| compound | space group | functional | remark | result |
|---|---|---|---|---|
| cubic Cs2LiBiBr6 (cesium lithium bismuth bromide) | Fm-3m | PBE | - | unit cell volume 1459 Å³; number of formula units Z 4 |
| hexagonal K-Co-Al compound KCo2Al9 | P6/mmm | MACE-MPA-0 (machine-learned potential) | - | unit cell volume 214.9 Å³; number of atoms in the cell 12 |
| wurtzite ZnTe | P63mc | r²SCAN | - | unit cell volume 114.4 Å³; number of atoms in the cell 4 |
| tetragonal Li-Mg-Sn compound Li2MgSn2 | I4/mmm | PBE | - | conventional cell volume 209.1 Å³; number of atoms in the cell 10 |
| cubic Ti-Mg compound TiMg | Pm-3m | MACE-MPA-0 (machine-learned potential) | - | cell volume V 38.46 Å³; number of formula units Z 1; volume per atom 19.23 Å³ |
| Pd5Mg | P-62m | PBEsol | - | cell volume (Z = 1) 88.89 Å³ |
| orthorhombic Ge3 O8 Ru1 | Immm | r²SCAN | - | cell volume V (24 atoms) 232.8 Å³; volume per atom 9.700 Å³ |
| heazlewoodite (Ni3S2) | - | WC | - | cell volume V (hexagonal axes) 192.8 Å³; number of atoms in the cell 15 |
| Na3LiS4 | P3m1 | LDA | - | unit cell volume 307.7 Å³; number of formula units Z 2 |
| ZnLa2N2 | I4/mmm | PET-OMAD-S (machine-learned potential) | - | unit cell volume (Z = 2) 177.0 Å³ |
| monoclinic TaVO5 (tantalum vanadium oxide) | P2_1/m | r²SCAN | - | volume of the conventional unit cell (Z = 2) 180.7 Å³; volume per atom 12.91 Å³ |
| tetragonal Cu3GaTe4 (copper gallium telluride) | I-42m | PBEsol | - | cell volume V 406.3 Å³; number of formula units Z 2 |
| trigonal MnRe2O8 (manganese rhenium oxide) | P-3m1 | r2SCAN+rVV10 | not the ground state | cell volume V (Z = 1) 173.6 Å³ |
| hexagonal CaIrAs (calcium iridium arsenide) | P-6m2 | PBEsol | - | conventional cell volume 62.24 Å³; number of atoms in the cell 3 |
| monoclinic K3Hf2ZrTe6 (potassium hafnium zirconium telluride) | Cm | r²SCAN | - | unit cell volume (Z = 2) 752.5 Å³ |
| tetragonal RbAgS (rubidium silver sulfide) | P4/nmm | revTPSS | - | cell volume (6 atoms) 152.5 Å³ |